Pd5Ag2Sb in I4/mmm
functional: PBEsol, harmonic
ratio of upper to lower edge frequency of the lowest phonon band gap (PBEsol, 1 if no gap): 1
ZPE (PBEsol): 24.1 meV atom⁻¹
phonon entropy at 298 K calculated with the PBEsol functional: 312.0 J/(mol K)

Tb5YN4 in P-3m1, No. 164, element: Y
functional: PBEsol, harmonic
ratio of upper to lower edge frequency of the lowest phonon band gap (PBEsol, 1 if no gap): 1.24
ZPE (PBEsol): 43.7 meV atom⁻¹
phonon entropy at 298 K calculated with the PBEsol functional: 287 J/(mol K)
Y-projected mean phonon frequency from PBEsol: 96 1/cm
PBEsol average force constant of yttrium: 51 N/m
PBEsol rms displacement of Y along one axis at 0 K: 0.0466 angstrom